{"compound": "tetragonal SnPt12Hf3", "space_group": "P4/mmm", "method": "DFT (r2SCAN)", "electronic density of states at the Fermi level N(EF) [per eV per atom]": 0.13}
{"compound": "monoclinic ZnNi2", "space_group": "P2/m", "method": "DFT (r2SCAN)", "electronic density of states at the Fermi level N(EF) [per eV per atom]": 0.74}
{"compound": "orthorhombic AlZnHf", "space_group": "Imma", "method": "DFT (r2SCAN)", "electronic density of states at the Fermi level N(EF) [per eV per atom]": 0.51}
{"compound": "cubic AuPtY2", "space_group": "Fm-3m", "method": "DFT (r2SCAN)", "electronic density of states at the Fermi level N(EF) [per eV per atom]": 0.61}
{"compound": "monoclinic Ag8TeSe2", "space_group": "Cm", "method": "DFT (r2SCAN)", "electronic density of states at the Fermi level N(EF) [per eV per atom]": 0.080}
{"compound": "Sr2CoZnN", "space_group": "P4/mmm", "method": "DFT (r2SCAN)", "electronic density of states at the Fermi level N(EF) [per eV per atom]": 0.42}
{"compound": "Ti5Si2Te2", "space_group": "Cmce", "method": "DFT (r2SCAN)", "electronic density of states at the Fermi level N(EF) [per eV per atom]": 0.45}
{"compound": "orthorhombic NiGdSi2", "space_group": "Cmcm", "method": "DFT (r2SCAN)", "electronic density of states at the Fermi level N(EF) [per eV per atom]": 0.35}
{"compound": "tetragonal Cu4ZrGe2", "space_group": "P4_2/mnm", "method": "DFT (r2SCAN)", "electronic density of states at the Fermi level N(EF) [per eV per atom]": 0.35}
{"compound": "BaNi2Sb2", "space_group": "P21/m", "method": "DFT (r2SCAN)", "electronic density of states at the Fermi level N(EF) [per eV per atom]": 0.65}
{"compound": "tetragonal Al2WV5", "space_group": "P-4m2", "method": "DFT (r2SCAN)", "electronic density of states at the Fermi level N(EF) [per eV per atom]": 1.10}
{"compound": "tetragonal Cu4NiMg5", "space_group": "P4/mmm", "method": "DFT (r2SCAN)", "electronic density of states at the Fermi level N(EF) [per eV per atom]": 0.35}
{"compound": "Ag2SeBr5", "space_group": "Cmcm", "method": "r²SCAN+rVV10", "electronic density of states at the Fermi level N(EF) [per eV per atom]": 0.063}
{"compound": "monoclinic BiLa3NTe", "space_group": "P2_1/m", "method": "r²SCAN+rVV10", "electronic density of states at the Fermi level N(EF) [per eV per atom]": 0.48}
{"compound": "orthorhombic SnPdSc4O", "space_group": "Cmcm", "method": "DFT (r2SCAN)", "electronic density of states at the Fermi level N(EF) [per eV per atom]": 0.45}
{"compound": "monoclinic ordered La3SiTe1.5Se0.5", "space_group": "C2/m", "method": "r²SCAN+rVV10", "electronic density of states at the Fermi level N(EF) [per eV per atom]": 0.39}